Formula, Space group, Method, Result
Re2P, "Pnma, No. 62", "PBEsol, at 300 K with vibrations, on the crystal relaxed again in that", cell volume 162.7 Å³; number of atoms in the cell 12
Hg3Te2Cl2, "I213, No. 199", PBEsol, volume of the conventional unit cell (Z = 4) 812.5 Å³
HP2O2F3, "P-1, No. 2", r2SCAN+D4, cell volume (Z = 2) 237.3 Å³; volume per atom 14.83 Å³
K23Bi9O24, Cm, r2SCAN+rVV10, unit cell volume (Z = 2) 2376 Å³; volume per atom 21.21 Å³